| Crystal | Space group | System | Method | Remark | Result |
|---|---|---|---|---|---|
| tetragonal SrHfO$_3$ | I4/mcm | Li$_\text{Sr}$, at the allowed chemical potentials that minimize its formation energy | r²SCAN with HSE06 band edges | The perfect crystal gains by a distortion that a defect or a carrier set off in another calculation, so it is probably unstable at 0 K, and these numbers are for the undistorted form | formation energy at the VBM for charge state +1 1.75 eV; formation energy at the VBM for charge state 0 2.10 eV; formation energy at the VBM for charge state -1 3.05 eV |
| chalcopyrite AgGaSe$_2$ | - | N$_\text{Se}$, at the allowed chemical potentials that minimize its formation energy | r²SCAN+rVV10 with HSE06 band edges | further charges may be stable | formation energy at the VBM for charge state +1 3.53 eV; formation energy at the VBM for charge state 0 2.82 eV; formation energy at the VBM for charge state -1 3.13 eV |
| NaPbB$_5$O$_9$ | P2$_1$/c | F$_\text{O}$, at (0.33, 0.65, 0.07), Wyckoff 4e, for the growth condition that minimizes the defect's E$_f$ | r²SCAN with HSE06 band edges | further charges may be stable | formation energy at the VBM for charge state +1 -2.26 eV; formation energy at the VBM for charge state 0 2.16 eV; formation energy at the VBM for charge state -1 6.91 eV |
| wurtzite BeO | - | Li$_\text{i}$, at the allowed chemical potentials that minimize its formation energy | r²SCAN with HSE06 band edges | further charges may be stable | formation energy at the VBM for charge state +1 -2.63 eV |
| clausthalite (PbSe) | - | Pb$_\text{Se}$, at the allowed chemical potentials that minimize its formation energy | r²SCAN+rVV10 with HSE06 band edges | further charges may be stable | formation energy at the VBM for charge state -2 2.69 eV |
| BaCu$_6$Ge$_2$S$_8$ | Pbcm | vanadium dopant on a copper site, at (0.05, 0.0, 0.63), Wyckoff 8e, for the growth condition that minimizes the defect's E$_f$ | r²SCAN with HSE06 band edges | further charges may be stable | formation energy at the VBM for charge state +2 0.72 eV; formation energy at the VBM for charge state +1 1.22 eV; formation energy at the VBM for charge state 0 2.95 eV; formation energy at the VBM for charge state -1 4.62 eV; formation energy at the VBM for charge state -2 6.68 eV; formation energy at the VBM for charge state -3 8.77 eV |
| AuAsO4 | C2/c | interstitial As, in equilibrium with the phases into which the crystal would decompose | r²SCAN with HSE06 band edges | further charges may be stable | formation energy at the VBM for charge state +3 0.48 eV |
| Rb$_2$(C$_6$HO$_4$Cl$_2$)$_2$(C$_6$H$_2$O$_4$Cl$_2$)·6H$_2$O | P$\bar{1}$ | Vac$_\text{H}$, 2i, frac. coords. 0.09 0.22 0.41, atomic μ fixed by the host's decomposition phases | r²SCAN+rVV10 with HSE06 band edges | further charges may be stable | formation energy at the VBM for charge state -1 2.30 eV |
| ordered MgTe$_{0.75}$S$_{0.25}$ | Pmn2$_1$ | Vac$_\text{Te}$, 2a site at x = 0, y = 0.16, z = 0.61, growth conditions giving the lowest defect formation energy | r²SCAN+rVV10 with HSE06 band edges | further charges may be stable | formation energy at the VBM for charge state +2 -1.80 eV; formation energy at the VBM for charge state +1 0.16 eV; formation energy at the VBM for charge state 0 1.95 eV; formation energy at the VBM for charge state -1 4.90 eV; formation energy at the VBM for charge state -2 8.43 eV |
| SrCuScS$_3$ | Cmcm | Sc$_\text{Cu}$, at the allowed chemical potentials that minimize its formation energy | r²SCAN with HSE06 band edges | further charges may be stable | formation energy at the VBM for charge state +2 0.10 eV |
| orthorhombic LaYO$_3$ | Pnma | Mg$_\text{La}$, at the allowed chemical potentials that minimize its formation energy | r²SCAN with HSE06 band edges | further charges may be stable | formation energy at the VBM for charge state +1 1.37 eV; formation energy at the VBM for charge state -1 3.27 eV |
| HgCd$_2$Se$_2$S | Cmc2$_1$ | Li$_\text{Hg}$, at the allowed chemical potentials that minimize its formation energy | r²SCAN+rVV10 with HSE06 band edges | - | formation energy at the VBM for charge state +1 1.56 eV; formation energy at the VBM for charge state 0 0.87 eV; formation energy at the VBM for charge state -1 0.91 eV |
| Nb9O21(PO4) | I-4 | interstitial O, in the growth that favours it most | r²SCAN with HSE06 band edges | By its imaginary polar vibration the perfect crystal would distort at 0 K, and these numbers are for the undistorted form | formation energy at the VBM for charge state +2 0.05 eV; formation energy at the VBM for charge state +1 0.45 eV; formation energy at the VBM for charge state 0 1.98 eV; formation energy at the VBM for charge state -1 5.02 eV; formation energy at the VBM for charge state -2 6.70 eV |
| ordered MgSn$_{0.5}$Si$_{0.5}$As$_2$ | I$\bar{4}$ | Al$_\text{Si}$, at the allowed chemical potentials that minimize its formation energy | r²SCAN+rVV10 with HSE06 band edges | - | formation energy at the VBM for charge state +1 1.27 eV; formation energy at the VBM for charge state 0 1.21 eV; formation energy at the VBM for charge state -1 1.27 eV |
| BaZn(BO$_3$)F | P$\bar{6}$ | Vac$_\text{O}$, at the allowed chemical potentials that minimize its formation energy | r²SCAN with HSE06 band edges | further charges may be stable | formation energy at the VBM for charge state +2 -3.61 eV; formation energy at the VBM for charge state +1 -0.29 eV; formation energy at the VBM for charge state 0 2.27 eV |
| Y4N2S3 | Pnnm | Zr on Y's site, site 4g at 0.21 0.44 0, in the growth that favours it most | r²SCAN with HSE06 band edges | further charges may be stable | formation energy at the VBM for charge state +1 -1.09 eV; formation energy at the VBM for charge state -1 2.97 eV |
| CdIn4As4S | R3m | S vacancy, in the growth that favours it most | r²SCAN+rVV10 with HSE06 band edges | further charges may be stable | formation energy at the VBM for charge state +2 1.28 eV; formation energy at the VBM for charge state +1 1.57 eV; formation energy at the VBM for charge state 0 1.22 eV |
| ordered MgTe$_{0.5}$S$_{0.5}$ | P3m1 | Mn$_\text{Mg}$, Wyckoff position 1b at (1/3, 2/3, 0.44), growth conditions that minimize the defect formation energy | r²SCAN+rVV10 with HSE06 band edges | - | formation energy at the VBM for charge state -1 2.94 eV |
| Ba$_2$BiInS$_5$ | Cmc2$_1$ | Vac$_\text{In}$, at the allowed chemical potentials that minimize its formation energy | r²SCAN+rVV10 with HSE06 band edges | further charges may be stable | formation energy at the VBM for charge state +3 -0.23 eV; formation energy at the VBM for charge state +1 0.61 eV; formation energy at the VBM for charge state 0 1.96 eV; formation energy at the VBM for charge state -1 2.43 eV; formation energy at the VBM for charge state -3 4.94 eV |
| gamma-Ca$_2$SiO$_4$ | - | N$_\text{O}$, 4c site at fractional coordinates (0.41, 0.25, 0.25), growth optimized for forming this defect | r²SCAN with HSE06 band edges | - | formation energy at the VBM for charge state +1 1.06 eV; formation energy at the VBM for charge state 0 2.18 eV; formation energy at the VBM for charge state -1 5.01 eV |
| Ga3Al2P3S3 | Pmm2 | N on S's site, site 2h at 0.5 0.34 0.73, in the growth that favours it most | r²SCAN with HSE06 band edges | further charges may be stable | formation energy at the VBM for charge state 0 2.21 eV; formation energy at the VBM for charge state -1 3.00 eV |
| CdI2-type HfS$_2$ | - | Al$_\text{Hf}$, at the allowed chemical potentials that minimize its formation energy | r²SCAN+rVV10 with HSE06 band edges | further charges may be stable | formation energy at the VBM for charge state +1 1.54 eV; formation energy at the VBM for charge state -1 1.72 eV |
| zinc-blende GaSb | F$\bar{4}$3m | Ni$_\text{i}$, at the allowed chemical potentials that minimize its formation energy | r²SCAN+rVV10 with HSE06 band edges | further charges may be stable | formation energy at the VBM for charge state +3 2.71 eV; formation energy at the VBM for charge state +2 2.50 eV; formation energy at the VBM for charge state +1 1.95 eV; formation energy at the VBM for charge state 0 1.88 eV |
| chalcopyrite ZnGeP$_2$ | I$\bar{4}$2d | P$_\text{Zn}$, at the allowed chemical potentials that minimize its formation energy | r²SCAN with HSE06 band edges | - | formation energy at the VBM for charge state -3 7.61 eV |